DFT results

AgSbSe2 in I41/amd
functional: r2SCAN
mean atoms-in-molecules (AIM) charge on Ag: 0.40 e
mean atoms-in-molecules (AIM) charge on Sb: 0.96 e
mean atoms-in-molecules (AIM) charge on Se: -0.68 e

AsFr4Tl5 in I4
functional: r2SCAN
mean atoms-in-molecules (AIM) charge on Fr: 0.68 e
mean atoms-in-molecules (AIM) charge on Tl: -0.36 e
mean atoms-in-molecules (AIM) charge on As: -0.92 e

I6InK3O18 in P-1
functional: r2SCAN
mean atoms-in-molecules (AIM) charge on K: 0.88 e
mean atoms-in-molecules (AIM) charge on In: 2.09 e
mean atoms-in-molecules (AIM) charge on I: 2.70 e
mean atoms-in-molecules (AIM) charge on O: -1.16 e

Cl5MgRb3 in I4/mcm
functional: r2SCAN+rVV10
mean atoms-in-molecules (AIM) charge on Rb: 0.87 e
mean atoms-in-molecules (AIM) charge on Mg: 1.71 e
mean atoms-in-molecules (AIM) charge on Cl: -0.86 e

Ca2Pd3Au4 in Fmmm
functional: r2SCAN
mean atoms-in-molecules (AIM) charge on Ca: 1.45 e
mean atoms-in-molecules (AIM) charge on Pd: -0.32 e
mean atoms-in-molecules (AIM) charge on Au: -0.48 e

Au2NiTi in Pmmn
functional: r2SCAN
mean atoms-in-molecules (AIM) charge on Ti: 1.56 e
mean atoms-in-molecules (AIM) charge on Ni: -0.13 e
mean atoms-in-molecules (AIM) charge on Au: -0.72 e

CCoDy in P42/mmc
functional: r2SCAN
mean atoms-in-molecules (AIM) charge on Dy: 1.71 e
mean atoms-in-molecules (AIM) charge on Co: -0.06 e
mean atoms-in-molecules (AIM) charge on C: -1.65 e

AlGa2La2 in C2/m
functional: r2SCAN
mean atoms-in-molecules (AIM) charge on La: 1.23 e
mean atoms-in-molecules (AIM) charge on Ga: -1.45 e
mean atoms-in-molecules (AIM) charge on Al: 0.45 e